* EuZnIn (space group No. 44): SevenNet-0 (machine-learned potential) cell volume 307.0 Å³, number of formula units Z 4
* HfZrS4 (space group No. 166): r2SCAN meta-GGA unit cell volume (hexagonal axes) 350.4 Å³, number of atoms in the cell 18
* Zn2SeTe (space group No. 31): MACE-MPA-0 (machine-learned potential) unit-cell volume 212.9 Å³, number of formula units Z 2
* NaGe3P3 (space group No. 26): rev-vdW-DF2 unit cell volume (Z = 2) 316.5 Å³
* Ho2Co2In (space group Pbam): GGA-PBE volume of the conventional unit cell 197.0 Å³, number of atoms in the cell 10
* In3GaSb4 (space group P-43m): HSE06+D3 cell volume 254.9 Å³, number of formula units Z 1
* FeCoBe2 (space group I4/mmm): r2SCAN meta-GGA cell volume V 75.84 Å³, number of atoms in the cell 8
* Nb (space group Im-3m): PW91 unit cell volume 36.29 Å³, number of atoms in the cell 2
* Sc5SnSe4 (space group I4/m): GGA-PBEsol conventional cell volume 413.7 Å³, number of formula units Z 2, volume per atom 20.68 Å³
* CsV2OS2 (space group No. 123): r2SCAN+rVV10 cell volume (Z = 1) 116.8 Å³
* rock-salt LiCl (space group No. 225): GGA-PBE cell volume V 136.2 Å³, number of formula units Z 4, volume per atom 17.02 Å³
* Sc2CrCo3 (space group No. 194): r2SCAN meta-GGA volume of the unit cell (12 atoms) 173.8 Å³
* BaPd2Ge (space group No. 194): GGA-PBEsol cell volume V 182.6 Å³, number of formula units Z 2, volume per atom 22.83 Å³
* In3Ga2AsSb4 (space group R3m): r2SCAN meta-GGA cell volume (hexagonal axes, 30 atoms) 939.1 Å³, volume per atom 31.30 Å³
* W3Mn (space group No. 225): SevenNet-l3i5 (machine-learned potential) cell volume V (Z = 4) 236.4 Å³
* TiIrGe (space group No. 194): r2SCAN meta-GGA volume of the unit cell 89.01 Å³, number of formula units Z 2, volume per atom 14.83 Å³
* Cu3Ag3Al2 (space group No. 25): EAM (force field) cell volume V (Z = 1) 122.9 Å³
* NbV2O6 (space group No. 136): GGA-PBEsol volume of the unit cell 186.9 Å³, number of formula units Z 2, volume per atom 10.38 Å³
* AgAuSn2Sb2 (space group No. 115): GGA-PBEsol volume of the conventional unit cell (Z = 1) 152.8 Å³
* MoW3N4 (space group No. 38): r2SCAN meta-GGA cell volume V 162.7 Å³, number of atoms in the cell 16
* bcc Fe (space group Im-3m): MS2 cell volume V 21.70 Å³, number of atoms in the cell 2
* ErTa7O19 (space group No. 188): r2SCAN meta-GGA cell volume 662.6 Å³, number of formula units Z 2
* orthorhombic perovskite SrRuO3: MACE-MPA-0 (machine-learned potential) unit cell volume 250.9 Å³, number of formula units Z 4
* CaIrZn (space group Cmcm): r2SCAN meta-GGA conventional cell volume 232.2 Å³, number of formula units Z 4
* LiThCu4 (space group F-43m): GGA-PBE cell volume V 383.5 Å³, number of formula units Z 4, volume per atom 15.98 Å³
* In3BN2P2 (space group No. 156): HSE06 hybrid DFT cell volume V (Z = 1) 135.3 Å³
* NiBrCl (space group R3m): GGA-PBE volume of the unit cell (hexagonal axes, 9 atoms) 227.9 Å³
* VMoC (space group No. 156): PET-OMat-S (machine-learned potential) unit cell volume 35.31 Å³, number of formula units Z 1
* Ge3SiO8 (space group P2/m): CHGNet 0.3.0+D3(BJ) (machine-learned potential) cell volume V 109.6 Å³, number of formula units Z 1, volume per atom 9.130 Å³
* Pt2Ni2Cd3Sn3 (space group No. 6): GGA-PBE unit cell volume 195.4 Å³, number of formula units Z 1
* hcp Sc: MACE-MPA-0 (machine-learned potential) cell volume 48.63 Å³, number of atoms in the cell 2, volume per atom 24.32 Å³
* La3Co2NiSn3 (space group P-62m): r2SCAN meta-GGA unit cell volume (Z = 1) 195.4 Å³